Computed values

AgLuTe2 in R-3m was studied in HSE06, where its unit-cell volume (hexagonal axes) equals 342.8 Å³ and its number of formula units Z equals 3.

N3U2 in Ia-3 was studied in r2SCAN, where its volume of the unit cell (80 atoms) equals 1233 Å³ and its volume per atom equals 15.41 Å³.

TaNO in C2/m was studied in PBEsol, where its unit-cell volume (Z = 8) equals 322.2 Å³.

Within r2SCANh, ordered CdSn0.5Ge1.5Te2Se in R3m is found to have a unit-cell volume (hexagonal axes) of 1044 Å³ and a number of atoms in the cell of 36.

Within r2SCANh, chalcopyrite MgP2Si is found to have a unit cell volume of 332.3 Å³, a number of formula units Z of 4 and a volume per atom of 20.77 Å³.

Within r2SCAN+SOC, CaMg2Zn3 in P4/mmm is found to have a volume of the conventional unit cell (6 atoms) of 116.5 Å³.

GeMgPb2Se4 in Pmm2 was studied in r2SCAN, where its conventional cell volume equals 205.1 Å³, its number of formula units Z equals 1 and its volume per atom equals 25.64 Å³.

Al8Pt7Ru in Pm-3m was studied in PBEsol, where its cell volume equals 226.1 Å³ and its number of formula units Z equals 1.

Within PET-OMat-S (machine-learned potential), MgVN2 in P63/mmc is found to have a unit cell volume (Z = 2) of 73.86 Å³.

Within r2SCAN, Pr2Pt3Si5 in Ibam is found to have a cell volume (40 atoms) of 710.8 Å³.

Within PET-OMAD-S (machine-learned potential), cubic perovskite O3SnSr is found to have a cell volume V (Z = 1) of 66.87 Å³.

CoCu2 in P2/m was studied in SevenNet-0 (machine-learned potential), where its unit cell volume equals 69.27 Å³ and its number of atoms in the cell equals 6.

Within r2SCAN+U, hexagonal NiO3Sr is found to have a unit-cell volume (Z = 2) of 118.6 Å³ and a volume per atom of 11.86 Å³.

Within LDA, Sn2BiSbSe5 in R3m is found to have a cell volume (hexagonal axes) of 721.9 Å³ and a number of atoms in the cell of 27.

Within SCAN, SeTi2 in P63/mmc is found to have a conventional cell volume (6 atoms) of 104.9 Å³.

Li3PSe4 in Pmn21 was studied in PET-MAD-S 1.6 (machine-learned potential), where its conventional cell volume equals 369.5 Å³, its number of atoms in the cell equals 16 and its volume per atom equals 23.09 Å³.

Within SevenNet-l3i5 (machine-learned potential), MnPRu in P-62m (remark: not the ground state) is found to have a unit cell volume (Z = 3) of 120.0 Å³.

Hf2TiVO8 in Cmm2 was studied in PBEsol, where its cell volume (Z = 2) equals 268.2 Å³.

AlFe2Hf in Fm-3m was studied in r2SCAN, where its cell volume (16 atoms) equals 230.1 Å³.

Within LDA, ordered Hf0.5Ti0.5S2 in P-3m1 is found to have a cell volume (6 atoms) of 114.0 Å³.

Within SevenNet-0 (machine-learned potential), GeTiN2O in I4mm is found to have a unit cell volume (10 atoms) of 139.8 Å³.

Within LDA, Pd2RuSi4W2 in P3m1 is found to have a cell volume V (9 atoms) of 143.1 Å³.

CRuTiW in P-6m2 was studied in OFR2, where its cell volume (8 atoms) equals 100.4 Å³ and its volume per atom equals 12.55 Å³.

Within HSE06, orthorhombic AgAlO2 is found to have a volume of the unit cell of 205.4 Å³ and a number of formula units Z of 4.